* Bi3Sb in R3m, No. 160: r2SCAN+rVV10, at 300 K with vibrations volume at 300 K with vibrations by r2SCAN 34.70 Å³ per atom
* Ti4MoC5 in P6_3/mmc, No. 194: r2SCAN, at 300 K with vibrations volume at 300 K with vibrations by r2SCAN 10.21 Å³ per atom
* cubic trisodium bismuthide: r2SCAN+rVV10, at 300 K with vibrations volume at 300 K with vibrations by r2SCAN 28.18 Å³ per atom
* MgBeSi2As4 in I-4: r2SCAN, at 300 K with vibrations volume at 300 K with vibrations by r2SCAN 21.33 Å³ per atom